Computed values

| Compound | Symmetry | Theory | Result |
|---|---|---|---|
| Cr12 Ga2 Mn3 Se24 | I-4m2 | r²SCAN | saturation magnetization 0.67 T |
| Pu3 Si2 | P21/c | r²SCAN | saturation magnetization 1.69 T; electron spin polarisation at εF 88 % |
| Mg1 Sc1 Y1 | Cmcm | r²SCAN | saturation magnetization 0.16 T; electron spin polarisation at εF -8 % |
| SnV3O8 | P1 | r2SCAN+U | saturation magnetization 0.28 T |
| Ba8 Bi3 Sb2 | Cmmm | r2SCAN+rVV10 | saturation magnetization 0.018 T; electron spin polarisation at εF 49 % |
| Cr1 In2 Ni9 | P4/mmm | r²SCAN | saturation magnetization 0.025 T; electron spin polarisation at εF 80 % |
| Sc6VO12 | R-3 | r²SCAN | saturation magnetization 0.055 T; electron spin polarisation at εF -91 % |
| Rb2Pu3Se6 | C2/m | r2SCAN+rVV10 | saturation magnetization 0.44 T; electron spin polarisation at εF 100 % |